First-principles data

GFN1-xTB (tight binding) run on Ga2Al2PAs3 (No. 160) finished: unit cell volume (hexagonal axes, 24 atoms) = 538.7 Å³, volume per atom = 22.45 Å³
r2SCAN+rVV10 run on K2Te3 (No. 71) finished: unit cell volume = 360.3 Å³, number of atoms in the cell = 10
r2SCAN run on fluorite-type CuAl2 (No. 225) finished: unit cell volume (Z = 4) = 188.6 Å³
r2SCAN run on LiInGa2F8 (P-3) finished: unit cell volume = 176.5 Å³, number of formula units Z = 1
PBEsol run on TaSbO5 (I4mm) finished: unit cell volume = 263.1 Å³, number of atoms in the cell = 14
rigid-ion Morse (force field) run on MgNi2O3 (No. 164) finished: unit cell volume (6 atoms) = 55.81 Å³
PBEsol+U run on GaNbO4 (I-4) finished: unit cell volume = 284.5 Å³, number of formula units Z = 2
HSE06 run on Ta2Si (No. 139) finished: unit cell volume (Z = 2) = 98.39 Å³
PBEsol run on SrZrCo4Ge4 (C2/m) finished: unit cell volume (20 atoms) = 307.2 Å³, volume per atom = 15.36 Å³
HSEsol run on lacunar spinel AlV4S8 (No. 216) finished: unit cell volume (Z = 4) = 914.7 Å³
PBEsol run on chalcopyrite BeSiAs2 finished: unit cell volume (Z = 4) = 302.1 Å³
BEEF-vdW run on LaCdIn5 (P4/mmm) finished: unit cell volume = 202.1 Å³, number of atoms in the cell = 7